{"formula": "rhombohedral Al2Ga2Mn11V", "sg": "R-3m", "xc": "r2SCAN", "E_above_hull [meV per atom]": 18, "crystal binding energy relative to isolated atoms [eV atom⁻¹]": 3.52, "N(E_F) [per eV per atom]": 0.61, "unrenormalised electronic heat capacity coefficient [mJ/(mol K²)]": 22.9, "ρ_calc [g/cm^3]": 6.09}
{"formula": "tetragonal Zn5Ba2Si3", "sg": "P4mm", "xc": "r2SCAN", "E_above_hull [meV per atom]": 31, "crystal binding energy relative to isolated atoms [eV atom⁻¹]": 2.87, "N(E_F) [per eV per atom]": 0.26, "unrenormalised electronic heat capacity coefficient [mJ/(mol K²)]": 6.1, "ρ_calc [g/cm^3]": 5.50}
{"formula": "orthorhombic BiPd3Sb2", "sg": "Cmcm", "xc": "r2SCAN", "E_above_hull [meV per atom]": 1, "crystal binding energy relative to isolated atoms [eV atom⁻¹]": 3.67, "N(E_F) [per eV per atom]": 0.42, "unrenormalised electronic heat capacity coefficient [mJ/(mol K²)]": 5.94, "ρ_calc [g/cm^3]": 10.04, "formation energy per atom including spin-orbit coupling [eV atom⁻¹]": -0.366}
{"formula": "monoclinic Pd4TiZr2P4", "sg": "Pm", "xc": "r2SCAN", "E_above_hull [meV per atom]": 25, "crystal binding energy relative to isolated atoms [eV atom⁻¹]": 5.19, "N(E_F) [per eV per atom]": 0.12, "unrenormalised electronic heat capacity coefficient [mJ/(mol K²)]": 3.2, "ρ_calc [g/cm^3]": 7.22}
{"formula": "YAl", "sg": "Pm-3m", "xc": "r2SCAN", "E_above_hull [meV per atom]": 41, "crystal binding energy relative to isolated atoms [eV atom⁻¹]": 4.29, "N(E_F) [per eV per atom]": 0.32, "unrenormalised electronic heat capacity coefficient [mJ/(mol K²)]": 1.48, "ρ_calc [g/cm^3]": 4.12, "experiment": "YAl (Cmcm): density = 3.921 g/cm³ (X-ray density)"}
{"formula": "tetragonal Al2MnNb", "sg": "P4/mmm", "xc": "r2SCAN", "E_above_hull [meV per atom]": 11, "crystal binding energy relative to isolated atoms [eV atom⁻¹]": 4.56, "N(E_F) [per eV per atom]": 0.27, "unrenormalised electronic heat capacity coefficient [mJ/(mol K²)]": 2.56, "ρ_calc [g/cm^3]": 5.37}
{"formula": "Hf5Zn", "sg": "P4/mmm", "xc": "r2SCAN", "E_above_hull [meV per atom]": 49, "crystal binding energy relative to isolated atoms [eV atom⁻¹]": 5.60, "N(E_F) [per eV per atom]": 1.12, "unrenormalised electronic heat capacity coefficient [mJ/(mol K²)]": 15.90, "ρ_calc [g/cm^3]": 12.62, "formation energy per atom including spin-orbit coupling [eV atom⁻¹]": -0.054}
{"formula": "BaIn2Bi", "sg": "Cmcm", "xc": "r2SCAN+rVV10", "E_above_hull [meV per atom]": 50, "crystal binding energy relative to isolated atoms [eV atom⁻¹]": 3.10, "N(E_F) [per eV per atom]": 0.39, "unrenormalised electronic heat capacity coefficient [mJ/(mol K²)]": 3.64, "ρ_calc [g/cm^3]": 7.06, "formation energy per atom including spin-orbit coupling [eV atom⁻¹]": -0.586}